DFT results

[r2SCAN with HSE06 band edges] HfZrO4 (HZO) (Cmmm, No. 65), Ta_Zr defect (remark: further charges may be stable): zero-phonon energy for hole capture at a centre of charge 0 = 4.43 eV, Franck–Condon relaxation energy on hole trapping by the 0 charge state = 1.08 eV, mean phonon energy ħω for hole capture at q = 0 = 81 meV, lower limit on the Huang–Rhys factor for hole capture by a center of charge 0 = 13.4, PL peak position for radiative hole capture by the 0 charge state = 3.35 eV
[r2SCAN with HSE06 band edges] Hf3SnO8 (P2), Sn vacancy: no-phonon line energy for electron trapping by the defect in charge state -3 = 3.47 eV, reorganization energy for electron capture by the q = -3 defect = 1.22 eV, avg. phonon energy (e⁻ capture at q = -3) = 51 meV, lower-bound estimate of the Huang–Rhys parameter S for electron trapping in charge state -3 = 24.0, classical ΔE_b for nonradiative electron capture at charge -3 = 1.04 eV, peak emission energy E_em for electron capture at charge -3 (if radiative) = 2.25 eV
[HSE06] ferroelectric LN (R3c, No. 161), Ga_Li defect (remark: further charges may be stable): zero-phonon energy for hole capture at a centre of charge +1 = 4.25 eV, Franck–Condon relaxation energy on hole trapping by the +1 charge state = 0.67 eV, mean phonon energy ħω for hole capture at q = +1 = 89 meV, lower limit on the Huang–Rhys factor for hole capture by a center of charge +1 = 7.5, classical activation barrier to radiationless hole capture at a centre of charge +1 = 4.82 eV, PL peak position for radiative hole capture by the +1 charge state = 3.58 eV
[r2SCAN with HSE06 band edges] Bi3In5S12 (C2/m, No. 12), Pr_Bi defect, site multiplicity 4, Wyckoff letter i, coordinates 0.32, 0, 0.77: zero-phonon energy for hole capture at a centre of charge +1 = 1.06 eV